Computed values

Compound; Symmetry; Functional; Result
trigonal Re2Se3Te; P3m1; PBE+D3(BJ); "volume of the unit cell 122.9 Å³; number of formula units Z 1; volume per atom 20.49 Å³"
tetragonal Na2Ta2S5O; I4/mmm; LDA; "volume of the unit cell 390.0 Å³; number of atoms in the cell 20"
rhombohedral Cd3GeS4; R3m; MACE-MPA-0 (machine-learned potential); volume of the unit cell (hexagonal axes, 24 atoms) 506.9 Å³
orthorhombic BS; Fmm2; HSE06+D3; "volume of the unit cell (Z = 8) 222.7 Å³; volume per atom 13.92 Å³"
monoclinic zirconium tin oxide (ZrSnO4); P21/c; PET-OMAD-S (machine-learned potential); volume of the unit cell (12 atoms) 149.6 Å³
orthorhombic TaW3Ir2 intermetallic; Cmmm; r2SCAN; volume of the unit cell (12 atoms) 187.9 Å³
LaSc3N4; P-43m; r2SCAN-L; "volume of the unit cell (Z = 1) 129.0 Å³; volume per atom 16.12 Å³"
tetragonal MgNi2Al intermetallic; P4/mmm; r2SCAN+rVV10; "volume of the unit cell 50.52 Å³; number of formula units Z 1"
triclinic Cu4In2Al2S6TeSe; P1; HSE06; "volume of the unit cell 342.3 Å³; number of atoms in the cell 16; volume per atom 21.39 Å³"
monoclinic PbZn3Se2Te2; Pm; HSE06; volume of the unit cell (8 atoms) 230.7 Å³
zincblende AlAs; F-43m; PBEsol; "volume of the unit cell 183.4 Å³; number of atoms in the cell 8"
orthorhombic rubidium copper zirconium selenide (RbCuZrSe3); Cmcm; PBEsol; "volume of the unit cell (Z = 4) 590.4 Å³; volume per atom 24.60 Å³"
GaAlN2; R3m; PBE+D3(BJ); "volume of the unit cell (hexagonal axes) 132.6 Å³; number of atoms in the cell 12"
hexagonal BaHgOSe; P63mc; r2SCAN+rVV10; volume of the unit cell (Z = 2) 201.5 Å³
monoclinic Ag2P2O7; C2/m; r2SCAN; "volume of the unit cell 278.5 Å³; number of atoms in the cell 22"
wurtzite GaAs; P63mc; PBEsol; "volume of the unit cell (Z = 2) 92.06 Å³; volume per atom 23.01 Å³"